First-principles data

RPA@r2SCAN gives CO2 (Pbcn) a relative energy E_rel (reference: Cmce structure) of 7.86 meV per atom.